Computed values

Crystal	Space group	Theory	Result
IrSF	C2/m	r²SCAN+rVV10	unit cell volume (Z = 4) 185.6 Å³
CuTlSe2	P-4m2	DFT (r2SCAN)	unit cell volume (4 atoms) 103.0 Å³